Computed values

Q: What does r2SCAN give for Sr$_3$BN$_3$ (P4/mmm, no. 123) (at a temperature of 300 K)?
A: The phonon frequency below which 50% of the heat is carried is 71 cm⁻¹ and the phonon frequency below which 90% of the heat is carried is 230 cm⁻¹.

Q: What does r2SCAN give for Cu2ScInO4 (P-3m1) (at 600 K)?
A: The phonon frequency below which 50% of the heat is carried is 61 cm⁻¹ and the phonon frequency below which 90% of the heat is carried is 186 cm⁻¹.

Task: estimate the r²SCAN+rVV10 result for mackinawite (iron monosulfide) (at a temperature of 300 K).
Answer: phonon frequency below which 50% of the heat is carried 60 cm⁻¹ and phonon frequency below which 90% of the heat is carried 131 cm⁻¹

Q: What does r²SCAN+U give for MgV5O12 (P1) (at 300 K)?
A: The phonon frequency below which 50% of the heat is carried is 58 cm⁻¹ and the phonon frequency below which 90% of the heat is carried is 252 cm⁻¹.